Calculated properties

Within DFT-r2SCAN, Fe6Zn2CN (space group C2/m, No. 12) is found to have a hull distance of 62 meV/atom, a crystal binding energy relative to isolated atoms of 4.33 eV/atom, a DOS at EF of 0.51 per eV per atom, a band value of the electronic specific heat coefficient of 12.1 mJ/(mol K²) and a density ρ of 7.28 g cm⁻³.